DFT results

intermetallic PtAu (P6₃/mmc) by DFT-HSE06 (remark: doubtful: it includes the strain energy of another functional's geometry) → relative energy E_rel vs. the CuPt-type polymorph 12.63 meV/atom